We ran PET-OMat-S (machine-learned potential) on Rh3AsP [I212121] and found that its cell volume is 298.2 Å³ and its number of formula units Z is 4.
When monoclinic Ba₆SbB₃S₁₂ [No. 14] is calculated with PBE0, the cell volume (88 atoms) is 2291 Å³.
We ran r2SCAN+rVV10 on tetragonal MgZnTe₂ [No. 122] and found that its cell volume is 491.2 Å³ and its number of atoms in the cell is 16.
We ran r2SCAN+rVV10 on monoclinic ZrMn₅Zn₃Sn [No. 8] and found that its cell volume is 313.8 Å³ and its number of formula units Z is 2.
When MgCdZnSe3 [Imm2] is calculated with HSE, the cell volume (Z = 2) is 313.2 Å³.
When tetragonal lithium thiophosphate (Li₃PS₄) [No. 121] is calculated with r²SCAN, the cell volume is 311.1 Å³ and the number of formula units Z is 2.
When orthorhombic Cu₂AlSb [No. 31] is calculated with GGA-PBE, the cell volume is 135.9 Å³ and the number of formula units Z is 2.
We ran GGA-PBEsol on Nb5Mo4Fe [P4/mmm] and found that its cell volume (Z = 1) is 158.5 Å³.
We ran B3LYP on rhombohedral BiRh₁₅(BO₃)₁₆ [No. 148] and found that its cell volume (hexagonal axes, Z = 3) is 2268 Å³.
When monoclinic LuNbSe₆ [No. 6] is calculated with PBE+D3(BJ), the cell volume (Z = 1) is 177.9 Å³ and the volume per atom is 22.24 Å³.
When hexagonal GeSi₃ [No. 187] is calculated with GFN1-xTB (tight binding), the cell volume is 180.5 Å³, the number of atoms in the cell is 8 and the volume per atom is 22.57 Å³.
When cubic cobalt aluminide (CoAl) [No. 198] is calculated with GGA-PBE, the cell volume (8 atoms) is 96.84 Å³.
We ran HSE on Zr3PtCu2Al3 [P-62m] and found that its cell volume (9 atoms) is 152.6 Å³.
We ran MACE-MPA-0 (machine-learned potential) on monoclinic Pb₅ZnTe₆ [No. 12] and found that its cell volume is 802.2 Å³ and its number of formula units Z is 2.
When Bi3O2SI3 [P4mm] is calculated with r2SCAN+rVV10, the cell volume is 247.1 Å³ and the number of formula units Z is 1.
When trigonal Cs₂LiRhBr₆ [No. 164] is calculated with r²SCAN, the cell volume is 318.5 Å³, the number of atoms in the cell is 10 and the volume per atom is 31.85 Å³.
When bcc hafnium is calculated with r²SCAN, the cell volume (2 atoms) is 44.32 Å³.
When orthorhombic sulphur dioxide (SO₂) [No. 41] is calculated with HSE06+D3(BJ), the cell volume is 217.4 Å³ and the number of formula units Z is 4.
When tetragonal NaAgHgSiTe₄ [No. 82] is calculated with HSE, the cell volume (16 atoms) is 535.1 Å³.
When hexagonal ZrRhSi [No. 189] is calculated with r²SCAN, the cell volume is 143.5 Å³, the number of formula units Z is 3 and the volume per atom is 15.95 Å³.
When orthorhombic TiNiSi₂ [No. 31] is calculated with GGA-PBEsol, the cell volume is 101.9 Å³ and the number of atoms in the cell is 8.
We ran r²SCAN on orthorhombic Nb₃Ni₄Ge₄ [No. 71] and found that its cell volume (22 atoms) is 308.2 Å³ and its volume per atom is 14.01 Å³.
We ran GGA-PBE on tetragonal CaMo₂Si₂C [No. 123] and found that its cell volume (6 atoms) is 96.00 Å³.
We ran r2SCAN+U on orthorhombic V₂O₃F [No. 38] and found that its cell volume (60 atoms) is 639.6 Å³.
When triclinic Cs₆Sn₂Bi₃Sb₃ [No. 1] is calculated with PET-MAD-S 1.6 (machine-learned potential), the cell volume (14 atoms) is 656.2 Å³.
We ran r²SCAN on tetragonal MgAg₂Sn [No. 123] and found that its cell volume (Z = 1) is 77.69 Å³.
We ran GGA-PBEsol on rhombohedral RuTiSi₄ [No. 166] and found that its cell volume (hexagonal axes, Z = 3) is 276.2 Å³.
We ran r²SCAN on triclinic Pb₃(BO₃)F₃ [No. 1] and found that its cell volume is 177.1 Å³ and its number of atoms in the cell is 10.
When Zr4CrCo3As4 [Pm] is calculated with GGA-PBEsol, the cell volume (12 atoms) is 179.8 Å³ and the volume per atom is 14.98 Å³.
We ran GGA-PBE on monoclinic Cs₆ZnSnTe₆ [No. 8] and found that its cell volume (Z = 2) is 1415 Å³.
When orthorhombic Ni₂HfO₄ [No. 63] is calculated with r2SCAN+U, the cell volume (Z = 4) is 279.7 Å³.
When trigonal manganese pyroarsenate (Mn₂As₂O₇) [No. 162] is calculated with r²SCAN, the cell volume (11 atoms) is 159.1 Å³.